Computed values

According to r²SCAN, NaSmTe2 [R-3m] (remark: doubtful: the cell isn't fully relaxed) has a unit cell volume (hexagonal axes) of 400.9 Å³ and a number of formula units Z of 3.
According to MACE-MPA-0 (machine-learned potential), Pb5OS4 [I4/mmm, tetragonal] has a unit cell volume of 512.5 Å³ and a number of formula units Z of 2.
According to PBEsol, Ir6Ge2Si [P-6] has a volume of the unit cell of 129.9 Å³, a number of formula units Z of 1 and a volume per atom of 14.43 Å³.
According to PBEsol, In2Ga2AlAs5 [Cm] has a volume of the unit cell of 496.3 Å³ and a number of atoms in the cell of 20.
According to r²SCAN, Mg2Al3B10 [P6/mmm, hexagonal] has a volume of the conventional unit cell (15 atoms) of 131.8 Å³.
According to r²SCAN, IrS2 (iridium disulfide) [Pnma, orthorhombic] has a unit cell volume of 404.6 Å³ and a number of formula units Z of 8.
At the r²SCAN level, YScSe2 [Cm] shows a unit cell volume (8 atoms) of 178.3 Å³.
According to AM05, TaNbCo2Al4 [P-4m2, tetragonal] has a unit-cell volume (8 atoms) of 114.3 Å³.
At the LDA level, CoSi (cobalt monosilicide) [Pnma, orthorhombic] shows a conventional cell volume of 88.68 Å³ and a number of formula units Z of 4.
According to r²SCAN, SrSiO3 [R-3m] has a volume of the conventional unit cell (hexagonal axes, 45 atoms) of 480.6 Å³ and a volume per atom of 10.68 Å³.
According to PBEsol, GeO2 (germanium dioxide) [Ama2, orthorhombic] has a unit cell volume (24 atoms) of 392.3 Å³ and a volume per atom of 16.35 Å³.
At the r²SCAN level, CoRh4Ga3 [Pmmm, orthorhombic] shows a unit cell volume (Z = 1) of 106.8 Å³ and a volume per atom of 13.35 Å³.
At the r²SCAN level, UCoGe [P6_3/mmc, hexagonal] shows a conventional cell volume of 107.9 Å³ and a number of formula units Z of 2.
At the PBEsol level, SnSi3 [P3m1] shows a unit cell volume (4 atoms) of 93.06 Å³.
According to PBEsol, chlorargyrite (silver chloride) has a unit-cell volume (Z = 4) of 163.0 Å³.
According to PBEsol, rammelsbergite (NiAs2) [Pnnm] has a conventional cell volume of 96.34 Å³ and a number of atoms in the cell of 6.